| formula | space group | functional | result |
|---|---|---|---|
| Li2CuGaF6 | No. 58 | the Bethe-Salpeter equation (on r2SCAN's bands) | S1 exciton binding energy (BSE) 1.804 eV; splitting between the lowest singlet and the lowest bright exciton 1314 meV; energy of the first non-dark singlet exciton relative to the lowest singlet 1293 meV; E(S1) − E(T1) 834.8 meV |
| mullite-type Bi2Al4O9 | - | the Bethe-Salpeter equation (on r2SCAN's bands) | S1 exciton binding energy (BSE) 0.437 eV; E(S1) − E(T1) 198.8 meV; energy of the first non-dark singlet exciton relative to the lowest singlet 278 meV |
| In2RhTa3O6F12 | No. 147 | the Bethe-Salpeter equation (on r2SCAN's bands) | S1 exciton binding energy (BSE) 3.850 eV; E(S1) − E(T1) 606.9 meV; f_osc (first bright exciton, optimal polarization) 0.2 per nm³; total oscillator strength of the lowest bright exciton 0.15 per nm³; energy of the first non-dark singlet exciton relative to the lowest singlet 3045 meV; splitting between the lowest singlet and the lowest bright exciton 3045 meV |